DFT results

At the r2SCAN level, NiCu (space group Cmmm) shows an imaginary part of the dielectric constant due to interband transitions at 3 eV of 9.6 and an imaginary part of the dielectric constant due to interband transitions at 5 eV of 5.9.
At the r2SCAN with HSE06 band edges level, hydrogen in an interstitial position in BaGeTeO6 (space group P-6c2) (in the growth that favours it most) (remark: further charges may be stable) shows an energy of defect formation with the Fermi level at the gap centre of 0.48 eV.
According to r2SCAN and r2SCAN+rVV10, Zn5Te4S (space group Imm2) has a largest linear electro-optic coefficient of 3.75 pm/V, a maximum electro-optic figure of merit n³r of 76.8 pm/V and a maximum electro-optic figure of merit n³r/ε (ε along the field) of 7.50 pm/V.
At the HSE06 level, Be2CdTe3 (space group I4/mmm) shows a formation energy of 0.03 eV/atom.
According to PBEsol, a (10-10) film of Ca3PtAl3Sn2 (about 12 Å thick (on the ordered crystal's own axes), with Li for the outermost Ca) has a density of states within about 0.2 eV of the Fermi energy of 0.504 states/eV per atom.
According to r2SCAN, Hf4C2Te (space group R-3m) has a Hf 5d PDOS at E_F (states/eV/Hf atom) of 0.63, a C 2p PDOS at E_F (states/eV/C atom) of 0.14, a Te 5s PDOS at E_F (states/eV/Te atom) of 0.014 and a Te 5p PDOS at E_F (states/eV/Te atom) of 0.19.
According to r2SCAN, LaSn2 (space group I41/amd) has a frequency of the lowest Γ-point optical mode (negative values denote imaginary frequencies) of 19.66 cm^-1.
According to r2SCAN, the Sn 3d core level of perovskite calcium tin oxide (reference: white tin, in space group 141) has a core-electron binding energy (CEBE) measured from the VB top of 484.01 eV, a BE shift of -0.89 eV, an initial-state BE shift of -2.69 eV and a core-level shift due to final-state effects of 1.80 eV.